Formula & Symmetry & Method & Result \\
\hline
orthorhombic Pb$_{2}$Pa$_{2}$O$_{7}$ & Cmmm, No. 65 & r2SCAN & hole effective mass along the c axis 0.82 m₀; effective mass of holes in the a direction 0.93 m₀; hole effective mass along [010] 1.2 m₀ \\
trigonal Ac$_{2}$O$_{2}$Se & P-3m1, No. 164 & r2SCAN & bulk modulus K 88 GPa \\